Computed values

formula & symmetry & theory & remark & result \\
\hline
rhombohedral GaIn₄As₅ & R3m & DFT (PBEsol) & - & cell volume (hexagonal axes, 30 atoms) 814.4 Å³; volume per atom 27.15 Å³ \\
triclinic C₁₄H₄Te₁₂ & P1̄ & r2SCAN+rVV10 & - & cell volume 622.4 Å³; number of atoms in the cell 30 \\
monoclinic FeCuCs₃O₄ & C2/c & DFT (r2SCAN) & - & volume of the conventional unit cell (Z = 4) 740.5 Å³ \\
RuIr3Si8 & Cmmm & DFT (PBEsol) & - & unit cell volume 365.0 Å³; number of formula units Z 2 \\
orthorhombic Zn₃Hg₂SeTe₄ & Imm2 & DFT-LDA & - & volume of the conventional unit cell (20 atoms) 567.8 Å³; volume per atom 28.39 Å³ \\
orthorhombic SnZnZrAl & Pmmm & DFT (r2SCAN) & - & cell volume V (4 atoms) 74.50 Å³ \\
rhombohedral GaCo₂La & R3̄m & MACE-MPA-0 (machine-learned potential) & doubtful: it relaxed to a cell whose proportions differ from the given one's by over 8% & cell volume (hexagonal axes) 223.4 Å³; number of formula units Z 3; volume per atom 18.61 Å³ \\
tetragonal AuPtNb₂ & P4/mmm & DFT (r2SCAN) & - & volume of the unit cell (Z = 1) 66.84 Å³; volume per atom 16.71 Å³ \\
tetragonal RbNbO₃ (rubidium niobate) & P4mm & DFT (r2SCAN) & - & cell volume V (5 atoms) 81.05 Å³; volume per atom 16.21 Å³ \\
cubic InRh₂Mg & Fm3̄m & HSEsol & - & unit-cell volume 241.3 Å³; number of atoms in the cell 16; volume per atom 15.08 Å³ \\
trigonal CuLaMgP₂ & P3m1 & DFT (PBEsol) & - & unit cell volume 99.88 Å³; number of atoms in the cell 5; volume per atom 19.98 Å³ \\
tetragonal CuMn₂LiAs₂ & P4/nmm & DFT (r2SCAN) & - & unit cell volume (12 atoms) 194.0 Å³; volume per atom 16.17 Å³ \\